Within r2SCAN+U, orthorhombic CuCrTiO4 in C2221 is found to have a maximum local magnetic moment of 2.40 μ_B and a saturation magnetic polarisation Js of 0.48 T.
Within r2SCAN+U, Ba2Ti5O9 in Pmm2 is found to have a maximum local magnetic moment of 0.68 μ_B, a saturation magnetic polarisation Js of 0.00 T and an energetic preference for ferromagnetism over the lowest-lying alternative ordering of -50 meV per magnetic atom.